First-principles data

Crystal, Symmetry, Theory, Result
GdAgO2, "P6_3/mmc, No. 194", DFT (r2SCAN), field gradient Vzz (O) 6.27 ×10²¹ V/m²; field gradient's asymmetry (O) 0.00; quadrupole coupling size (O) 3.88 MHz; highest NQR line (O) 1.16 MHz
CsErCdTe3, "Cmcm, No. 63", r2SCAN+rVV10, field gradient Vzz (Cs) 3.51 ×10²¹ V/m²; field gradient's asymmetry (Cs) 0.21; quadrupole coupling size (Cs) 0.291 MHz; highest NQR line (Cs) 0.062 MHz; field gradient Vzz (Cd) -5.00 ×10²¹ V/m²; field gradient's asymmetry (Cd) 0.44
Pd9Au2Bi, "P4/mmm, No. 123", DFT (r2SCAN), field gradient Vzz (Bi) -6.22 ×10²¹ V/m²; field gradient's asymmetry (Bi) 0.00; quadrupole coupling size (Bi) 63.4 MHz; highest NQR line (Bi) 10.6 MHz
Nb2PdSe2S4, "C2/m, No. 12", r2SCAN+rVV10, field gradient Vzz (Nb) 5.24 ×10²¹ V/m²; field gradient's asymmetry (Nb) 0.80; quadrupole coupling size (Nb) 40.6 MHz; highest NQR line (Nb) 6.40 MHz; field gradient Vzz (Se) -4.49 ×10²¹ V/m²; field gradient's asymmetry (Se) 0.60
C19H13Cl2NO2S, "P-1, No. 2", r2SCAN+rVV10, field gradient Vzz (N) -5.67 ×10²¹ V/m²; field gradient's asymmetry (N) 0.15; quadrupole coupling size (N) 2.80 MHz; highest NQR line (N) 2.21 MHz; field gradient Vzz (S) -23.8 ×10²¹ V/m²; field gradient's asymmetry (S) 0.76
Zr2CuGa2, "C2/m, No. 12", DFT (r2SCAN), field gradient Vzz (Cu) 1.96 ×10²¹ V/m²; field gradient's asymmetry (Cu) 0.04; quadrupole coupling size (Cu) 10.4 MHz; highest NQR line (Cu) 5.20 MHz
MgAu2, "Cmcm, No. 63", DFT (r2SCAN), field gradient Vzz (Mg) 0.15 ×10²¹ V/m²; field gradient's asymmetry (Mg) 0.02; quadrupole coupling size (Mg) 0.727 MHz; highest NQR line (Mg) 0.218 MHz
CaAuGe2, "Cmcm, No. 63", DFT (r2SCAN), field gradient Vzz (Ca) 1.16 ×10²¹ V/m²; field gradient's asymmetry (Ca) 0.58; quadrupole coupling size (Ca) 1.15 MHz; highest NQR line (Ca) 0.237 MHz